Calculated properties

X2-Y2SiO5 (C2/c), Si and Y on each other's sites, charge: 0 by r2SCAN => swap energy ΔE<sub>swap</sub> for two nearby atoms 4.61 eV